DFT results

WMoS4 in Cmm2, Ni on W's site by r²SCAN+rVV10 with HSE06 band edges => number of unpaired electrons in the +1 charge state 1, number of unpaired electrons in the 0 charge state 2, number of unpaired electrons in the -1 charge state 1, number of unpaired electrons in the -2 charge state 0.00
MgO2 in Pa-3, O vacancy by r²SCAN with HSE06 band edges => number of unpaired electrons in the 0 charge state 0.00, number of unpaired electrons in the -1 charge state 1, number of unpaired electrons in the -2 charge state 0.00
ordered CuIn₀.₅Al₀.₅S₂ in I-4, point defect F_S by r²SCAN with HSE06 band edges => number of unpaired electrons in the +1 charge state 0.00, number of unpaired electrons in the 0 charge state 1, number of unpaired electrons in the -1 charge state 0.00
ordered AgGa₀.₅Al₀.₅Se₂ in I-4, point defect N_Se by r²SCAN+rVV10 with HSE06 band edges (remark: further charges may be stable) => number of unpaired electrons in the 0 charge state 1, number of unpaired electrons in the -1 charge state 0.00
calcium magnesium diphosphate in P-1, point defect N_O, site 2i at 0.22 0.89 0.02 by r²SCAN with HSE06 band edges => number of unpaired electrons in the +1 charge state 0.00, number of unpaired electrons in the 0 charge state 1, number of unpaired electrons in the -1 charge state 0.00
MgGeO3 in Pbca, Al on Mg's site, site 8c at 0.15 0.12 0.16 by r²SCAN with HSE06 band edges (remark: further charges may be stable) => number of unpaired electrons in the +1 charge state 0.00, number of unpaired electrons in the 0 charge state 1
Mg3BN3 in P63/mmc, Mg vacancy, site 4f at 1/3 2/3 0.12 by r²SCAN with HSE06 band edges => number of unpaired electrons in the 0 charge state 0.00, number of unpaired electrons in the -1 charge state 1, number of unpaired electrons in the -2 charge state 0.00
Sr₂Sn in Pnma, point defect N_Sn by r²SCAN with HSE06 band edges => number of unpaired electrons in the +1 charge state 0.00, number of unpaired electrons in the 0 charge state 1
Sr₄Bi₂O₉ in P2₁/c, point defect V_Bi, site 2b at 0.5 0 0 by r²SCAN with HSE06 band edges (remark: further charges may be stable) => number of unpaired electrons in the +2 charge state 1, number of unpaired electrons in the 0 charge state 1, number of unpaired electrons in the -1 charge state 0.00, number of unpaired electrons in the -3 charge state 0.00, number of unpaired electrons in the -5 charge state 0.00
SrBi2Nb2O9 in Cmc21, Nb vacancy by r²SCAN with HSE06 band edges => number of unpaired electrons in the +1 charge state 0.00, number of unpaired electrons in the 0 charge state 1, number of unpaired electrons in the -1 charge state 2, number of unpaired electrons in the -2 charge state 1, number of unpaired electrons in the -3 charge state 0.00, number of unpaired electrons in the -5 charge state 0.00
zirconium fluoride in P2₁/c, point defect S_F, site 4e at 0.14 0.66 0.52 by r²SCAN with HSE06 band edges (remark: further charges may be stable) => number of unpaired electrons in the +3 charge state 0.00, number of unpaired electrons in the +2 charge state 1, number of unpaired electrons in the +1 charge state 0.00, number of unpaired electrons in the 0 charge state 1, number of unpaired electrons in the -1 charge state 0.00
Ba₂PtZrO₆ in Fm-3m, point defect Al_Zr by r²SCAN with HSE06 band edges (remark: further charges may be stable) => number of unpaired electrons in the 0 charge state 1, number of unpaired electrons in the -1 charge state 0.00
DyNiBi in F-43m, Bi vacancy by r²SCAN with HSE06 band edges => number of unpaired electrons in the +1 charge state 0.00, number of unpaired electrons in the 0 charge state 1
Bi₄V₂O₁₁ in P-1, point defect Biᵢ by r²SCAN with HSE06 band edges (remark: further charges may be stable) => number of unpaired electrons in the +3 charge state 0.00, number of unpaired electrons in the +2 charge state 1, number of unpaired electrons in the +1 charge state 0.00
zincblende Ge₀.₅Si₀.₅, point defect Crᵢ by r²SCAN with HSE06 band edges => number of unpaired electrons in the +1 charge state 5, number of unpaired electrons in the 0 charge state 4
CuCdGaS₃ in Cm, point defect V_Ga by r²SCAN with HSE06 band edges (remark: further charges may be stable) => number of unpaired electrons in the 0 charge state 1, number of unpaired electrons in the -2 charge state 1, number of unpaired electrons in the -3 charge state 0.00
ZnSiSb2 in I-42d, Sb on Si's site by r²SCAN+rVV10 with HSE06 band edges (remark: further charges may be stable) => number of unpaired electrons in the +1 charge state 0.00, number of unpaired electrons in the 0 charge state 1
ordered CuGaSe₀.₅S₁.₅ in C2, point defect V_Ga by r²SCAN with HSE06 band edges (remark: further charges may be stable) => number of unpaired electrons in the 0 charge state 1, number of unpaired electrons in the -2 charge state 1, number of unpaired electrons in the -3 charge state 0.00
LaSb₃O₉ in Cmcm, point defect Hᵢ by r²SCAN with HSE06 band edges (remark: further charges may be stable) => number of unpaired electrons in the +1 charge state 0.00, number of unpaired electrons in the 0 charge state 1
wurtzite AlN in P63mc, La on Al's site by r²SCAN with HSE06 band edges (remark: further charges may be stable) => number of unpaired electrons in the +1 charge state 1, number of unpaired electrons in the 0 charge state 0.00
anhydrite (CaSO4) in Cmcm, N on O's site, site 8g at 0.17 0.51 0.25 by r²SCAN with HSE06 band edges (remark: further charges may be stable) => number of unpaired electrons in the 0 charge state 1, number of unpaired electrons in the -1 charge state 0.00
AgIn₂SbTe₂ in Cmc2₁, point defect Ag_In by r²SCAN+rVV10 with HSE06 band edges (remark: further charges may be stable) => number of unpaired electrons in the -1 charge state 1, number of unpaired electrons in the -2 charge state 0.00
zircon-type lutetium vanadate, point defect Oᵢ by r²SCAN with HSE06 band edges => number of unpaired electrons in the +2 charge state 0.00, number of unpaired electrons in the +1 charge state 1, number of unpaired electrons in the 0 charge state 0.00, number of unpaired electrons in the -2 charge state 0.00
lanthanum fluoroselenide in P6₃/mmc, point defect Laᵢ by r²SCAN with HSE06 band edges (remark: further charges may be stable) => number of unpaired electrons in the +3 charge state 0.00, number of unpaired electrons in the +2 charge state 1